Simulation summary

1. PbMg(CO3)2 (space group R-3, #148): DFT-r2SCAN energy above hull 0.0 meV/atom, cohesive energy 5.53 eV/atom, density 5.02 g/cm³, formation energy with spin-orbit coupling -1.818 eV/atom
2. Bi2FeSnO6 (space group P21/c): r2SCAN+U energy above hull 63 meV/atom, density 8.77 g/cm³, formation energy with spin-orbit coupling -1.444 eV/atom
3. KBi(C2O4)2·5H2O (space group Fdd2): r2SCAN+rVV10 energy above hull 33 meV/atom, cohesive energy 4.50 eV/atom, density 2.87 g/cm³, formation energy with spin-orbit coupling -1.217 eV/atom
4. Sr2NpO4 (space group Pbam): DFT-r2SCAN energy above hull 0.0 meV/atom, cohesive energy 6.07 eV/atom, density 6.94 g/cm³, formation energy with spin-orbit coupling -3.331 eV/atom